First-principles data

crystal & space group & theory & result \\
\hline
Cs$_3$LiHg$_2$F$_9$ & P$\bar{3}$m1, no. 164 & DFT-r2SCAN & unit-cell volume (Z = 1) 259.8 Å³ \\
Sr$_2$BiTaO$_6$ & Pmm2, no. 25 & SevenNet-l3i5 (machine-learned potential) & unit cell volume 171.1 Å³; number of formula units Z 1 \\
Mn$_3$Co$_4$Ge$_6$ & Cmm2, no. 35 & DFT-r2SCAN & unit cell volume 345.0 Å³; number of formula units Z 2; volume per atom 13.27 Å³ \\
Ac$_2$Sb$_3$S$_2$ & Cmcm, no. 63 & DFT-r2SCAN & cell volume V (Z = 4) 829.6 Å³ \\
SrPtGe$_3$ & Fmm2, no. 42 & DFT-r2SCAN & unit-cell volume 412.2 Å³; number of formula units Z 4; volume per atom 20.61 Å³ \\
YBiRu2O7 & Imma & DFT-r2SCAN & volume of the unit cell 538.1 Å³; number of atoms in the cell 44 \\
Cd$_2$SeTe & P$\bar{4}$m2, no. 115 & DFT-PBEsol & conventional cell volume 124.8 Å³; number of formula units Z 1 \\
antifluorite magnesium germanide & Fm$\bar{3}$m, no. 225 & DFT-HSE06 & unit cell volume 259.6 Å³; number of atoms in the cell 12 \\
TlBa$_8$Ag$_7$Te$_8$F$_8$ & I$\bar{4}$m2, no. 119 & r²SCAN+rVV10 & cell volume (Z = 2) 1617 Å³ \\
PbCuSeF & P4/nmm & r²SCAN+D3(BJ) & unit cell volume 144.5 Å³; number of atoms in the cell 8 \\
CNH$_6$F & R3m, no. 160 & PBEsol+D3(BJ) & unit cell volume (hexagonal axes) 216.4 Å³; number of atoms in the cell 27; volume per atom 8.016 Å³ \\
DyCuSn & P63mc & DFT-PBEsol & cell volume V (Z = 2) 126.2 Å³ \\
CoMn2GeTe2 & P63/mmc & DFT-r2SCAN & unit cell volume 253.7 Å³; number of atoms in the cell 12; volume per atom 21.14 Å³ \\
GaTeI & Pnma, no. 62 & r²SCAN+rVV10 & cell volume 418.4 Å³; number of formula units Z 4 \\
AgCuO & Cmme & DFT-PBEsol & unit cell volume 175.6 Å³; number of atoms in the cell 12 \\
Cu$_2$SbSe$_3$ & C2/m, no. 12 & r²SCAN+rVV10 & cell volume V 550.3 Å³; number of atoms in the cell 24 \\